{"compound": "BaPd(SO4)2", "space_group": "C2/m", "system": "vacancy on the O sublattice, Wyckoff position 8j (0.0, 0.26, 0.31)", "method": "r2SCAN with HSE06 band edges", "remark": "further charges may be stable", "luminescence band width at room temperature for capture of a hole by the defect with charge -1 [eV]": 0.65}
{"compound": "K2Ca6Si4O15", "space_group": "P2/c", "system": "vacancy on the K sublattice", "method": "r2SCAN with HSE06 band edges", "remark": "further charges may be stable", "PL band width W(300 K) for electron capture by the 0 state [eV]": 0.77}
{"compound": "CuPt-ordered InGaP2", "space_group": "R3m", "system": "P on the Ga site", "method": "r2SCAN with HSE06 band edges", "luminescence band width at room temperature for capture of a hole by the defect with charge 0 [eV]": 0.24}
{"compound": "Ag2BeGeSe4", "space_group": "I-4", "system": "vacancy on the Se sublattice", "method": "r2SCAN with HSE06 band edges", "PL band width W(300 K) for electron capture by the +1 state [eV]": 0.34}
{"compound": "Ca5Ge3O11", "space_group": "P-1", "system": "Ca on the Ge site, crystallographic site 2i, (x, y, z) = (0.45, 0.43, 0.27)", "method": "r2SCAN with HSE06 band edges", "remark": "further charges may be stable", "PL band width W(300 K) for electron capture by the -1 state [eV]": 0.70}
{"compound": "δ-gallium monoselenide", "system": "vacancy on the Se sublattice, 2b position, fractional coordinates 1/3, 2/3, 0.61", "method": "r2SCAN+rVV10 with HSE06 band edges", "luminescence band width at room temperature for capture of a hole by the defect with charge -1 [eV]": 0.34}
{"compound": "NaLi3SiO4", "space_group": "I4_1/a", "system": "substitutional Al impurity at the Si site", "method": "r2SCAN with HSE06 band edges", "remark": "further charges may be stable", "PL band width W(300 K) for electron capture by the 0 state [eV]": 0.78}
{"compound": "cubic yttrium(III) oxide", "space_group": "Ia-3", "system": "substitutional In impurity at the Y site, Wyckoff site 8a, x = 0, y = 0, z = 0", "method": "r2SCAN with HSE06 band edges", "luminescence band width at room temperature for capture of a hole by the defect with charge -2 [eV]": 0.69}
{"compound": "monoclinic aluminum orthoniobate", "system": "substitutional Ti impurity at the Nb site", "method": "r2SCAN with HSE06 band edges", "remark": "further charges may be stable", "PL band width W(300 K) for electron capture by the 0 state [eV]": 0.73}
{"compound": "HfP2S6", "space_group": "Fdd2", "system": "substitutional As impurity at the S site, Wyckoff position 16b at (0.01, 0.23, 0.17)", "method": "r2SCAN+rVV10 with HSE06 band edges", "luminescence band width at room temperature for capture of a hole by the defect with charge -1 [eV]": 0.41}
{"compound": "NaVO2F2", "space_group": "P21", "system": "Cl on O's site, site 2a at 0.22 0.04 0.56", "method": "r2SCAN with HSE06 band edges", "remark": "further charges may be stable", "luminescence band width at room temperature for capture of a hole by the defect with charge 0 [eV]": 0.63}
{"compound": "DyAl3Cl12", "space_group": "P3_112", "system": "substitutional Ti impurity at the Al site, crystallographic site 6c, frac. coords. [0.03, 0.44, 0.27]", "method": "r2SCAN+rVV10 with HSE06 band edges", "PL band width W(300 K) for electron capture by the +1 state [eV]": 0.48}
{"compound": "α-zinc aluminum sulfide", "system": "substitutional F impurity at the S site", "method": "r2SCAN with HSE06 band edges", "remark": "further charges may be stable", "luminescence band width at room temperature for capture of a hole by the defect with charge -1 [eV]": 0.66}
{"compound": "SrIn2Se4", "space_group": "Fddd", "system": "In self-interstitial", "method": "r2SCAN+rVV10 with HSE06 band edges", "remark": "further charges may be stable", "PL band width W(300 K) for electron capture by the +3 state [eV]": 0.55}
{"compound": "RbKS", "space_group": "Pnma", "system": "vacancy on the K sublattice", "method": "r2SCAN+rVV10 with HSE06 band edges", "remark": "further charges may be stable", "PL band width W(300 K) for electron capture by the 0 state [eV]": 0.40}
{"compound": "ZnBeTe2", "space_group": "Pmn2_1", "system": "substitutional Al impurity at the Zn site", "method": "r2SCAN+rVV10 with HSE06 band edges", "luminescence band width at room temperature for capture of a hole by the defect with charge -1 [eV]": 0.42}
{"compound": "MgGeO3", "space_group": "Pbca", "system": "Sb on Ge's site, site 8c at 0.04 0.73 0.65", "method": "r2SCAN with HSE06 band edges", "luminescence band width at room temperature for capture of a hole by the defect with charge 0 [eV]": 0.79}
{"compound": "silver aluminium oxide", "space_group": "P6_3/mmc", "system": "vacancy on the Al sublattice", "method": "r2SCAN with HSE06 band edges", "remark": "further charges may be stable", "PL band width W(300 K) for electron capture by the -2 state [eV]": 0.37}
{"compound": "Sr5Mo2N7", "space_group": "P-1", "system": "substitutional Si impurity at the N site, crystallographic site 2i, (x, y, z) = (0.03, 0.55, 0.82)", "method": "r2SCAN with HSE06 band edges", "PL band width W(300 K) for electron capture by the 0 state [eV]": 0.41}
{"compound": "tetragonal zirconium oxide", "system": "interstitial Mg", "method": "HSE", "remark": "further charges may be stable", "luminescence band width at room temperature for capture of a hole by the defect with charge +1 [eV]": 0.66}
{"compound": "double perovskite strontium magnesium molybdenum oxide", "space_group": "I4/m", "system": "Mg on the Mo site", "method": "r2SCAN with HSE06 band edges", "remark": "further charges may be stable", "PL band width W(300 K) for electron capture by the -2 state [eV]": 0.45}
{"compound": "Bi3In5S12", "space_group": "C2/m", "system": "N on S's site, site 4i at 0.19 0 0.35", "method": "r2SCAN with HSE06 band edges", "PL band width W(300 K) for electron capture by the 0 state [eV]": 0.49}
{"compound": "cadmium silicon diphosphide", "space_group": "I-42d", "system": "Si on the P site", "method": "r2SCAN with HSE06 band edges", "PL band width W(300 K) for electron capture by the 0 state [eV]": 0.24}
{"compound": "ZnTiF6", "space_group": "R-3", "system": "interstitial H", "method": "r2SCAN with HSE06 band edges", "luminescence band width at room temperature for capture of a hole by the defect with charge 0 [eV]": 0.57}
{"compound": "Cu2BeSiSe4", "space_group": "I-42m", "system": "substitutional P impurity at the Si site", "method": "r2SCAN with HSE06 band edges", "luminescence band width at room temperature for capture of a hole by the defect with charge -1 [eV]": 0.26}
{"compound": "anatase titanium(IV) oxide", "space_group": "I4_1/amd", "system": "substitutional Mo impurity at the Ti site", "method": "DD-RSH-CAM", "remark": "further charges may be stable", "luminescence band width at room temperature for capture of a hole by the defect with charge +1 [eV]": 0.73}
{"compound": "ScIn(BO3)2", "space_group": "R-3", "system": "vacancy on the In sublattice", "method": "r2SCAN with HSE06 band edges", "remark": "further charges may be stable", "PL band width W(300 K) for electron capture by the -2 state [eV]": 0.85}
{"compound": "La3CuSnSe7", "space_group": "P6_3", "system": "substitutional N impurity at the Se site, 2b position, fractional coordinates 1/3, 2/3, 0.19", "method": "r2SCAN+rVV10 with HSE06 band edges", "remark": "further charges may be stable", "PL band width W(300 K) for electron capture by the 0 state [eV]": 0.30}
{"compound": "Ba2SrAs4", "space_group": "Fdd2", "system": "substitutional Si impurity at the As site, Wyckoff position 16b at (0.08, 0, 0.01)", "method": "r2SCAN+rVV10 with HSE06 band edges", "luminescence band width at room temperature for capture of a hole by the defect with charge -1 [eV]": 0.25}
{"compound": "O-form phosphorus(V) oxide", "system": "interstitial Cu", "method": "r2SCAN with HSE06 band edges", "PL band width W(300 K) for electron capture by the +2 state [eV]": 0.76}
{"compound": "ferroelectric strontium bismuth tantalum oxide", "system": "substitutional W impurity at the Ta site", "method": "HSE", "remark": "further charges may be stable", "luminescence band width at room temperature for capture of a hole by the defect with charge 0 [eV]": 0.68}
{"compound": "Ca2Pt3O8", "space_group": "R-3m", "system": "substitutional Cl impurity at the O site, crystallographic site 6c, frac. coords. [0, 0, 0.1]", "method": "r2SCAN with HSE06 band edges", "remark": "further charges may be stable", "luminescence band width at room temperature for capture of a hole by the defect with charge -1 [eV]": 0.48}